Computed values

Within r²SCAN, Ba2CaC6O6N6 (#148) is found to have a vibrational entropy (50 K) of 32 J/(mol K), a vibrational entropy (100 K) of 101 J/(mol K), a vibrational entropy (200 K) of 227 J/(mol K), a vibrational entropy (298 K) of 330 J/(mol K), a vibrational entropy (600 K) of 575 J/(mol K) and a vibrational entropy (1000 K) of 802 J/(mol K).
Within r²SCAN, Nb14S5 (#62) is found to have a vibrational entropy (50 K) of 28 J/(mol K), a vibrational entropy (100 K) of 139 J/(mol K), a vibrational entropy (200 K) of 361 J/(mol K), a vibrational entropy (298 K) of 524 J/(mol K), a vibrational entropy (600 K) of 840 J/(mol K) and a vibrational entropy (1000 K) of 1077 J/(mol K).
Within r²SCAN+rVV10, Sr2Bi2O2Te3 (#12) is found to have a vibrational entropy (50 K) of 67.5 J/(mol K), a vibrational entropy (100 K) of 159.3 J/(mol K), a vibrational entropy (200 K) of 283.5 J/(mol K), a vibrational entropy (298 K) of 364.5 J/(mol K), a vibrational entropy (600 K) of 515.7 J/(mol K) and a vibrational entropy (1000 K) of 629.1 J/(mol K).
Ba3Te2O9 (#194) was studied in r²SCAN, where its vibrational entropy (50 K) equals 38 J/(mol K), its vibrational entropy (100 K) equals 111 J/(mol K), its vibrational entropy (200 K) equals 239 J/(mol K), its vibrational entropy (298 K) equals 340 J/(mol K), its vibrational entropy (600 K) equals 553 J/(mol K) and its vibrational entropy (1000 K) equals 724 J/(mol K).
LiAuI4 (#14) was studied in r²SCAN+rVV10, where its vibrational entropy (50 K) equals 66.0 J/(mol K), its vibrational entropy (100 K) equals 136.8 J/(mol K), its vibrational entropy (200 K) equals 228.6 J/(mol K), its vibrational entropy (298 K) equals 286.2 J/(mol K), its vibrational entropy (600 K) equals 389.4 J/(mol K) and its vibrational entropy (1000 K) equals 465.0 J/(mol K).
La3Pd4Ge4 (#71) was studied in r²SCAN, where its vibrational entropy (50 K) equals 70 J/(mol K), its vibrational entropy (100 K) equals 189 J/(mol K), its vibrational entropy (200 K) equals 353 J/(mol K), its vibrational entropy (298 K) equals 458 J/(mol K), its vibrational entropy (600 K) equals 646 J/(mol K) and its vibrational entropy (1000 K) equals 785 J/(mol K).
Within r²SCAN, GdCo3B2 (P6/mmm) is found to have a vibrational entropy (50 K) of 7.2 J/(mol K), a vibrational entropy (100 K) of 32.4 J/(mol K), a vibrational entropy (200 K) of 87.0 J/(mol K), a vibrational entropy (298 K) of 132.0 J/(mol K), a vibrational entropy (600 K) of 225.6 J/(mol K) and a vibrational entropy (1000 K) of 299.4 J/(mol K).
Mg2InSbO6 (#146) was studied in r²SCAN, where its vibrational entropy (50 K) equals 6 J/(mol K), its vibrational entropy (100 K) equals 30 J/(mol K), its vibrational entropy (200 K) equals 99 J/(mol K), its vibrational entropy (298 K) equals 164 J/(mol K), its vibrational entropy (600 K) equals 312 J/(mol K) and its vibrational entropy (1000 K) equals 433 J/(mol K).
Sr2PdPtO6 (R-3) was studied in r²SCAN, where its vibrational entropy (50 K) equals 23 J/(mol K), its vibrational entropy (100 K) equals 77 J/(mol K), its vibrational entropy (200 K) equals 173 J/(mol K), its vibrational entropy (298 K) equals 249 J/(mol K), its vibrational entropy (600 K) equals 404 J/(mol K) and its vibrational entropy (1000 K) equals 527 J/(mol K).
Within r²SCAN, K2Pt(NO2)4Br2 (#14) is found to have a vibrational entropy (50 K) of 63 J/(mol K), a vibrational entropy (100 K) of 167 J/(mol K), a vibrational entropy (200 K) of 328 J/(mol K), a vibrational entropy (298 K) of 442 J/(mol K), a vibrational entropy (600 K) of 677 J/(mol K) and a vibrational entropy (1000 K) of 872 J/(mol K).
Within r²SCAN, Ti2O(PO4)2 (#2) is found to have a vibrational entropy (50 K) of 16 J/(mol K), a vibrational entropy (100 K) of 51 J/(mol K), a vibrational entropy (200 K) of 134 J/(mol K), a vibrational entropy (298 K) of 207 J/(mol K), a vibrational entropy (600 K) of 380 J/(mol K) and a vibrational entropy (1000 K) of 530 J/(mol K).
Within r²SCAN+rVV10, EuMg2Sb2 (#164) is found to have a vibrational entropy (50 K) of 27.5 J/(mol K), a vibrational entropy (100 K) of 74.0 J/(mol K), a vibrational entropy (200 K) of 144.5 J/(mol K), a vibrational entropy (298 K) of 190.5 J/(mol K), a vibrational entropy (600 K) of 275.5 J/(mol K) and a vibrational entropy (1000 K) of 338.5 J/(mol K).